Sc2MoFe3 [P63/mmc] by DFT (r2SCAN) -> bare Drude plasma energy 2.68 eV, minimum unscreened plasma energy over polarizations 2.15 eV, lowest plasmon frequency 9.58 eV, −ε′/ε″ (633 nm) 0.11, percentage of solar radiation absorbed by an opaque slab 40 %, visible transmittance T_vis at a film thickness of 10 nm 22 %
ErSi [Pnma] by DFT (r2SCAN) -> bare Drude plasma energy 3.77 eV, minimum unscreened plasma energy over polarizations 2.47 eV, lowest plasmon frequency 15.38 eV, percentage of solar radiation absorbed by an opaque slab 52 %, visible transmittance T_vis at a film thickness of 10 nm 29 %, hyperbolic bandwidth 0.21 eV
Ag₄In₂LaMg [R3̄m] by DFT (r2SCAN) -> bare Drude plasma energy 5.06 eV, minimum unscreened plasma energy over polarizations 4.46 eV, lowest plasmon frequency 10.76 eV, −ε′/ε″ (633 nm) 0.51, percentage of solar radiation absorbed by an opaque slab 34 %, visible transmittance T_vis at a film thickness of 10 nm 34 %
B₄Ca₂PtRh₄ [Fmmm] by DFT (r2SCAN) -> bare Drude plasma energy 2.47 eV, minimum unscreened plasma energy over polarizations 2.08 eV, −ε′/ε″ (633 nm) 0.20, percentage of solar radiation absorbed by an opaque slab 47 %, visible transmittance T_vis at a film thickness of 10 nm 28 %, hyperbolic bandwidth 0.00 eV
CuGa₄Y [Cmcm] by DFT (r2SCAN) -> bare Drude plasma energy 4.96 eV, minimum unscreened plasma energy over polarizations 4.43 eV, lowest plasmon frequency 14.20 eV, −ε′/ε″ (633 nm) 0.31, percentage of solar radiation absorbed by an opaque slab 30 %, visible transmittance T_vis at a film thickness of 10 nm 14 %
CaScZn₂ [P4/mmm] by DFT (r2SCAN) -> bare Drude plasma energy 4.66 eV, minimum unscreened plasma energy over polarizations 2.94 eV, lowest plasmon frequency 12.37 eV, −ε′/ε″ (633 nm) 0.13, percentage of solar radiation absorbed by an opaque slab 43 %, visible transmittance T_vis at a film thickness of 10 nm 33 %
Mg₃Pt₅ [Cmmm] by DFT (r2SCAN) -> bare Drude plasma energy 5.07 eV, minimum unscreened plasma energy over polarizations 4.81 eV, lowest plasmon frequency 19.32 eV, −ε′/ε″ (633 nm) 0.29, percentage of solar radiation absorbed by an opaque slab 34 %, visible transmittance T_vis at a film thickness of 10 nm 23 %
Cu₃Ga₄Zr₂ [Cmce] by DFT (r2SCAN) -> bare Drude plasma energy 3.65 eV, minimum unscreened plasma energy over polarizations 3.01 eV, lowest plasmon frequency 15.78 eV, −ε′/ε″ (633 nm) 0.10, percentage of solar radiation absorbed by an opaque slab 42 %, visible transmittance T_vis at a film thickness of 10 nm 28 %
Co4Al3Si [P4/mmm] by DFT (r2SCAN) -> bare Drude plasma energy 4.60 eV, percentage of solar radiation absorbed by an opaque slab 49 %, visible transmittance T_vis at a film thickness of 10 nm 34 %, mean imaginary dielectric constant ε₂ due to interband transitions at wavelengths of 800 to 2500 nm 17
SrMgAgZn [R3m] by DFT (r2SCAN) -> bare Drude plasma energy 5.54 eV, minimum unscreened plasma energy over polarizations 4.34 eV, lowest plasmon frequency 9.01 eV, −ε′/ε″ (633 nm) 1.3, percentage of solar radiation absorbed by an opaque slab 30 %, visible transmittance T_vis at a film thickness of 10 nm 51 %
AgPt₅Si [P4/mmm] by DFT (r2SCAN) -> bare Drude plasma energy 6.03 eV, minimum unscreened plasma energy over polarizations 5.88 eV, −ε′/ε″ (633 nm) 0.42, percentage of solar radiation absorbed by an opaque slab 31 %, visible transmittance T_vis at a film thickness of 10 nm 22 %, mean imaginary dielectric constant ε₂ due to interband transitions at wavelengths of 800 to 2500 nm 39
NTi by DFT (r2SCAN) -> bare Drude plasma energy 7.85 eV, lowest plasmon frequency 2.74 eV, transparency bandwidth above the plasmon resonance 0.00 eV, −ε′/ε″ (633 nm) 3.9, percentage of solar radiation absorbed by an opaque slab 23 %, visible transmittance T_vis at a film thickness of 10 nm 72 % [experimental value: plasma energy 7 eV]
SrZnAl2 [Cmcm] by DFT (r2SCAN) -> bare Drude plasma energy 4.21 eV, lowest plasmon frequency 11.82 eV, percentage of solar radiation absorbed by an opaque slab 42 %, visible transmittance T_vis at a film thickness of 10 nm 18 %, hyperbolic bandwidth 0.00 eV, mean imaginary dielectric constant ε₂ due to interband transitions at wavelengths of 800 to 2500 nm 26
Al₅Co₂Hf₂Pd [P4/mbm] by DFT (r2SCAN) -> bare Drude plasma energy 3.16 eV, lowest plasmon frequency 17.09 eV, −ε′/ε″ (633 nm) 0.20, percentage of solar radiation absorbed by an opaque slab 41 %, visible transmittance T_vis at a film thickness of 10 nm 25 %, hyperbolic bandwidth 0.00 eV
MnTiW₂ [F4̄3m] by DFT (r2SCAN) -> bare Drude plasma energy 4.30 eV, lowest plasmon frequency 23.69 eV, −ε′/ε″ (633 nm) 0.19, percentage of solar radiation absorbed by an opaque slab 36 %, visible transmittance T_vis at a film thickness of 10 nm 17 %, mean imaginary dielectric constant ε₂ due to interband transitions at wavelengths of 800 to 2500 nm 58
CFe₆Ga₂ [P4/mmm] by DFT (r2SCAN) -> bare Drude plasma energy 2.72 eV, minimum unscreened plasma energy over polarizations 1.79 eV, lowest plasmon frequency 17.90 eV, percentage of solar radiation absorbed by an opaque slab 46 %, visible transmittance T_vis at a film thickness of 10 nm 25 %, hyperbolic bandwidth 0.00 eV
CaGa₃La₂Pt₄ [P4̄m2] by DFT (r2SCAN) -> bare Drude plasma energy 3.84 eV, minimum unscreened plasma energy over polarizations 2.92 eV, lowest plasmon frequency 12.54 eV, −ε′/ε″ (633 nm) 0.03, percentage of solar radiation absorbed by an opaque slab 44 %, visible transmittance T_vis at a film thickness of 10 nm 35 %
Hf₂Ir₃Pt₃ [Pmmm] by DFT (r2SCAN) -> bare Drude plasma energy 4.92 eV, minimum unscreened plasma energy over polarizations 4.35 eV, lowest plasmon frequency 13.87 eV, percentage of solar radiation absorbed by an opaque slab 46 %, visible transmittance T_vis at a film thickness of 10 nm 23 %, hyperbolic bandwidth 0.00 eV
AsGe₂La₆Se₃ [C2/m] by r²SCAN+rVV10 -> bare Drude plasma energy 2.76 eV, minimum unscreened plasma energy over polarizations 2.68 eV, lowest plasmon frequency 11.93 eV, percentage of solar radiation absorbed by an opaque slab 67 %, visible transmittance T_vis at a film thickness of 10 nm 52 %, hyperbolic bandwidth 0.00 eV
IrMg₂Ni [Fm3̄m] by DFT (r2SCAN) -> bare Drude plasma energy 6.11 eV, lowest plasmon frequency 15.48 eV, −ε′/ε″ (633 nm) 0.73, percentage of solar radiation absorbed by an opaque slab 33 %, visible transmittance T_vis at a film thickness of 10 nm 32 %, mean imaginary dielectric constant ε₂ due to interband transitions at wavelengths of 800 to 2500 nm 32
Pt₄RhY [Cmmm] by DFT (r2SCAN) -> bare Drude plasma energy 4.99 eV, minimum unscreened plasma energy over polarizations 4.34 eV, lowest plasmon frequency 21.55 eV, −ε′/ε″ (633 nm) 0.53, percentage of solar radiation absorbed by an opaque slab 31 %, visible transmittance T_vis at a film thickness of 10 nm 21 %
AuBa₂Ge₄Pd₃ [P4̄m2] by DFT (r2SCAN) -> bare Drude plasma energy 4.34 eV, minimum unscreened plasma energy over polarizations 2.52 eV, lowest plasmon frequency 12.17 eV, −ε′/ε″ (633 nm) 0.78, percentage of solar radiation absorbed by an opaque slab 37 %, visible transmittance T_vis at a film thickness of 10 nm 41 %
AsLaS [I4/mmm] by DFT (r2SCAN) -> bare Drude plasma energy 4.89 eV, minimum unscreened plasma energy over polarizations 0.25 eV, lowest plasmon frequency 15.92 eV, −ε′/ε″ (633 nm) 0.08, percentage of solar radiation absorbed by an opaque slab 47 %
Ga₃Pd₄Sr₂Zn [P4̄m2] by DFT (r2SCAN) -> bare Drude plasma energy 4.93 eV, minimum unscreened plasma energy over polarizations 3.87 eV, lowest plasmon frequency 11.55 eV, −ε′/ε″ (633 nm) 1.1, percentage of solar radiation absorbed by an opaque slab 29 %, visible transmittance T_vis at a film thickness of 10 nm 40 %
TiV5W4 [P4/mmm] by DFT (r2SCAN) -> bare Drude plasma energy 5.57 eV, minimum unscreened plasma energy over polarizations 3.87 eV, lowest plasmon frequency 16.28 eV, percentage of solar radiation absorbed by an opaque slab 36 %, visible transmittance T_vis at a film thickness of 10 nm 19 %, hyperbolic bandwidth 0.00 eV
Mg2Ag3 [I4/mmm] by DFT (r2SCAN) -> bare Drude plasma energy 8.02 eV, minimum unscreened plasma energy over polarizations 7.71 eV, lowest plasmon frequency 7.70 eV, −ε′/ε″ (633 nm) 2.0, percentage of solar radiation absorbed by an opaque slab 16 %, visible transmittance T_vis at a film thickness of 10 nm 37 %
Ni2HfSb [P63/mmc] by DFT (r2SCAN) -> bare Drude plasma energy 3.37 eV, minimum unscreened plasma energy over polarizations 2.07 eV, lowest plasmon frequency 15.25 eV, percentage of solar radiation absorbed by an opaque slab 51 %, visible transmittance T_vis at a film thickness of 10 nm 25 %, hyperbolic bandwidth 0.00 eV
Al₇GeSr₂ [P4mm] by DFT (r2SCAN) -> bare Drude plasma energy 4.58 eV, minimum unscreened plasma energy over polarizations 2.08 eV, lowest plasmon frequency 13.13 eV, percentage of solar radiation absorbed by an opaque slab 40 %, visible transmittance T_vis at a film thickness of 10 nm 15 %, hyperbolic bandwidth 0.12 eV
BaMg₆Sn₂ [P4/mmm] by DFT (r2SCAN) -> bare Drude plasma energy 4.35 eV, minimum unscreened plasma energy over polarizations 4.10 eV, lowest plasmon frequency 11.10 eV, −ε′/ε″ (633 nm) 0.50, percentage of solar radiation absorbed by an opaque slab 34 %, visible transmittance T_vis at a film thickness of 10 nm 19 %
ordered BaPt₃Sn₀.₅Si₀.₅ [C2/m] by DFT (r2SCAN) -> bare Drude plasma energy 3.29 eV, minimum unscreened plasma energy over polarizations 2.80 eV, lowest plasmon frequency 11.57 eV, percentage of solar radiation absorbed by an opaque slab 45 %, visible transmittance T_vis at a film thickness of 10 nm 24 %, hyperbolic bandwidth 0.00 eV
Mg8AgAl2 [Immm] by DFT (r2SCAN) -> bare Drude plasma energy 5.47 eV, minimum unscreened plasma energy over polarizations 5.12 eV, lowest plasmon frequency 11.60 eV, −ε′/ε″ (633 nm) 0.99, percentage of solar radiation absorbed by an opaque slab 22 %, visible transmittance T_vis at a film thickness of 10 nm 14 %
Au₆Ba₂GaSi [Fm3̄m] by DFT (r2SCAN) -> bare Drude plasma energy 4.77 eV, lowest plasmon frequency 10.63 eV, −ε′/ε″ (633 nm) 0.55, percentage of solar radiation absorbed by an opaque slab 39 %, visible transmittance T_vis at a film thickness of 10 nm 58 %, mean imaginary dielectric constant ε₂ due to interband transitions at wavelengths of 800 to 2500 nm 31